{"compound": "tetragonal Cu2La2Rh5Sb", "space_group": "P4/mbm", "method": "r²SCAN", "convex hull distance ΔE_hull [meV per atom]": 40, "cohesive energy (E_coh) [eV atom⁻¹]": 5.08, "DOS(E_F) [per eV per atom]": 0.68, "band-structure Sommerfeld coefficient γ_band [mJ/(mol K²)]": 16.0, "volumetric mass density [g/cm³]": 9.98, "formation energy per atom including spin-orbit coupling [eV atom⁻¹]": -0.538}
{"compound": "tetragonal CdRbSb", "space_group": "P4/nmm", "method": "r2SCAN+rVV10", "convex hull distance ΔE_hull [meV per atom]": 0.0, "cohesive energy (E_coh) [eV atom⁻¹]": 2.16, "DOS(E_F) [per eV per atom]": 0.07, "band-structure Sommerfeld coefficient γ_band [mJ/(mol K²)]": 0.48, "volumetric mass density [g/cm³]": 5.27, "formation energy per atom including spin-orbit coupling [eV atom⁻¹]": -0.510}
{"compound": "orthorhombic Al2Au4Zn", "space_group": "Pbam", "method": "r²SCAN", "convex hull distance ΔE_hull [meV per atom]": 49, "cohesive energy (E_coh) [eV atom⁻¹]": 3.47, "DOS(E_F) [per eV per atom]": 0.24, "band-structure Sommerfeld coefficient γ_band [mJ/(mol K²)]": 3.99, "volumetric mass density [g/cm³]": 12.13, "formation energy per atom including spin-orbit coupling [eV atom⁻¹]": -0.297}
{"compound": "trigonal SZn", "space_group": "P3m1", "method": "r²SCAN", "lattice vibrational entropy at 50 K [J/(mol K)]": 5.8, "lattice vibrational entropy at 100 K [J/(mol K)]": 18.2, "lattice vibrational entropy at 200 K [J/(mol K)]": 41.2, "lattice vibrational entropy at 298 K [J/(mol K)]": 58.4, "lattice vibrational entropy at 600 K [J/(mol K)]": 91.4, "lattice vibrational entropy at 1000 K [J/(mol K)]": 116.4, "experimental value": "SZn (phase not stated): standard entropy = 57.7 J/(mol K) (298 K)"}